1. K2TiF5 (space group Pnma), (101) surface, ending in 2 K over KF2, from the bulk band edges: r2SCAN+U valence band maximum below the vacuum level 2.85 eV
2. Bi$_{3}$ScSe$_{6}$ (space group P2$_{1}$/m, No. 11), (100)-oriented surface, Bi termination above Se, from the bulk band edges: r2SCAN+rVV10 valence band maximum below the vacuum level 4.89 eV
3. GaSe$_{2}$ (space group P-1, No. 2), ultrathin sheet, 2 layers: TPSS valence band maximum below the vacuum level 4.69 eV
4. MgZn2Te3 (space group Cc), (101) surface, ending in MgZn2Te3 over MgZn2Te3, from the bulk band edges: r2SCAN+rVV10 valence band maximum below the vacuum level 5.61 eV
5. CaCN2 (space group Pnma), (011) surface, ending in N over CaC, from the bulk band edges: r2SCAN valence band maximum below the vacuum level 5.20 eV
6. Na$_{3}$GeTe$_{3}$ (space group P2$_{1}$/c, No. 14), (010)-oriented surface, Na termination above Te and Na, from the bulk band edges: r2SCAN+rVV10 valence band maximum below the vacuum level 4.52 eV
7. ScBr$_{2}$Cl (space group C2/m, No. 12), (100)-oriented surface: r2SCAN+rVV10 valence band maximum below the vacuum level 7.56 eV
8. Cd$_{2}$SnGeP$_{4}$ (space group I-4, No. 82), (100)-oriented surface, 5.8 Å film: PBEsol valence band maximum below the vacuum level 4.86 eV